Crystal, Symmetry, System, Theory, Remark, Result
half-Heusler titanium nickel tin, -, hole carriers, r²SCAN with spin–orbit coupling, "The undoped crystal's own electrons and holes change the coefficient by 10 μV/K or more up to 10¹⁹ per cm³ at 600 K and up to 10²⁰ at 900 K, and the second set's often at heavier doping and lower temperature too. Those values, of which some even have their sign reversed, hang on the gap, and on giving electrons and holes the same relaxation time. HSE06 gives these bands a gap of 0.60 eV", thermopower at 600 K for a doping level of 1e+18 cm⁻³ 45 μV/K; thermopower at 600 K for a doping level of 1e+19 cm⁻³ 481 μV/K; thermopower at 600 K for a doping level of 1e+20 cm⁻³ 356 μV/K; thermopower at 600 K for a doping level of 1e+21 cm⁻³ 167 μV/K
ThNBr, P4/nmm, at 600 K, r²SCAN+rVV10, -, third-order force as a percentage of the second-order force for classical thermal displacements 16; % of heat-carrying phonon scattering from 4ph processes 15; wave-like tunneling share of κL in percent 3
CuNiP2O7, C2, at 300 K, r²SCAN+U, -, lattice thermal conductivity at a grain size of 100 nm 1.6 W/(m K); lattice thermal diffusivity (D_lat) 0.64 mm²/s; constant-volume volumetric heat capacity ρc_v 2.58 MJ/(m³ K); heat-capacity-weighted anharmonic phonon linewidth as a percentage of frequency 6.9
InAsS3, Pnma, "interstitial H, in the growth that favours it most", r²SCAN+rVV10 with HSE06 band edges, further charges may be stable, "E_f(q = +1, EF = E_VBM) -0.52 eV; E_f(q = -1, EF = E_VBM) 2.56 eV"